First-principles data

monoclinic Cr2FeS4 (#12), at 6 GPa
functional: PBEsol+DMFT
Sommerfeld constant: 16.415 mJ/(mol K²)

monoclinic ordered Hf0.5Ti0.5Te2 (#10)
functional: PBEsol+DMFT
Sommerfeld constant: 2.730 mJ/(mol K²)

orthorhombic Ir3Ru3W2 (#38)
functional: PBEsol+DMFT
Sommerfeld constant: 10.096 mJ/(mol K²)

rhombohedral PSe2V2 (#166)
functional: PBEsol+DMFT
Sommerfeld constant: 16.060 mJ/(mol K²)

PtPd2Au (P4/mmm), +1% biaxial strain in the (001) plane
functional: PBEsol+DMFT
Sommerfeld constant: 16.588 mJ/(mol K²)

orthorhombic CoPt6W (#69)
functional: PBEsol+DMFT
Sommerfeld constant: 36.328 mJ/(mol K²)

tetragonal Ta2V (#139)
functional: PBEsol+DMFT
Sommerfeld constant: 12.045 mJ/(mol K²)

WTiO4 (I41md), +2.4% biaxial strain in the (001) plane, other dimensions held
functional: PBEsol+DMFT
Sommerfeld constant: 9.270 mJ/(mol K²)

MnGa2 (I4/mmm)
functional: PBEsol+DMFT
Sommerfeld constant: 30.42 mJ/(mol K²)

hexagonal Co2Sn3 (#194)
functional: PBEsol+DMFT
Sommerfeld constant: 10.810 mJ/(mol K²)

rhombohedral perovskite CuLaO3
functional: PBEsol+DMFT
Sommerfeld constant: 3.660 mJ/(mol K²)

C11b PdTi2
functional: PBEsol+DMFT
Sommerfeld constant: 4.866 mJ/(mol K²)

tetragonal HfRu2Sb2Zr (#115)
functional: PBEsol+DMFT
Sommerfeld constant: 19.266 mJ/(mol K²)

tetragonal GaRu2Sc3 (#123), -1% biaxial strain in the (001) plane
functional: PBEsol+DMFT
Sommerfeld constant: 7.620 mJ/(mol K²)

rhombohedral Pd4W (#166)
functional: PBEsol+DMFT
Sommerfeld constant: 10.980 mJ/(mol K²)

CoCuSb (F-43m)
functional: PBEsol+DMFT
Sommerfeld constant: 12.153 mJ/(mol K²)